Simulation summary

SevenNet-0 (machine-learned potential) predicts that CdAl2O4 (Cmcm) has a unit cell volume of 274.2 Å³ and a number of formula units Z of 4.

SevenNet-l3i5 (machine-learned potential) gives InAlN2 (P3m1) a unit cell volume (4 atoms) of 53.19 Å³.

GGA-PBEsol predicts that MgZn3O4 (P3m1) has a unit cell volume (8 atoms) of 94.89 Å³.

PET-OMat-S (machine-learned potential) gives Pt5AuP (P4/mmm) a conventional cell volume (Z = 1) of 111.2 Å³.